- Cd3BeS4 [I-42m], S interstitial (S_i): DFT-HSE06 transition level above valence band (+2/+1) 0.31 eV, transition level below conduction band (+2/+1) 2.40 eV, transition level above valence band (+1/0) 0.61 eV, transition level below conduction band (+1/0) 2.10 eV
- hexagonal gallium(III) nitride, Mn incorporated on the Ga sublattice adjacent to a N interstitial (Mn_Ga–N_i): DFT-HSE06 transition level above valence band (+2/+1) 0.39 eV, transition level below conduction band (+2/+1) 2.81 eV, transition level above valence band (+1/0) 0.98 eV, transition level below conduction band (+1/0) 2.22 eV, transition level above valence band (0/-1) 2.39 eV, transition level below conduction band (0/-1) 0.81 eV
- KF·2H2O [Pmc2_1], F-on-O antisite defect (F_O), site 2b at 0.5 0.21 0.6: DFT-HSE06 transition level above valence band (+1/-1) 4.61 eV, transition level below conduction band (+1/-1) 2.66 eV
- alpha-calcium pentafluoroaluminate, Al-on-Ca antisite defect (Al_Ca): r2SCAN with HSE06 band edges (remark: further charges may be stable) transition level above valence band (+1/-1) 8.05 eV, transition level below conduction band (+1/-1) 1.58 eV
- ordered Mg0.25Hg0.75S [P-43m], Al incorporated on the Mg sublattice (Al_Mg): r2SCAN+rVV10 with HSE06 band edges (remark: further charges may be stable) transition level above valence band (+1/0) 1.36 eV, transition level below conduction band (+1/0) 0.01 eV
- θ-aluminium oxide [C2/m], O interstitial (O_i): DD-RSH-CAM (remark: further charges may be stable) transition level above valence band (0/-1) 4.81 eV, transition level below conduction band (0/-1) 3.89 eV, transition level above valence band (-1/-2) 4.91 eV, transition level below conduction band (-1/-2) 3.78 eV
- CdSO4·H2O [P2_1/c], vacant O site (Va_O), site 4e at 0.28 0.1 0.23: r2SCAN with HSE06 band edges (remark: further charges may be stable) transition level above valence band (+2/0) 2.48 eV, transition level below conduction band (+2/0) 3.14 eV
- CaIn2S4 (calcium indium sulfide) [Cccm], Li incorporated on the Ca sublattice (Li_Ca): r2SCAN with HSE06 band edges (remark: further charges may be stable) transition level above valence band (0/-1) 0.52 eV, transition level below conduction band (0/-1) 2.59 eV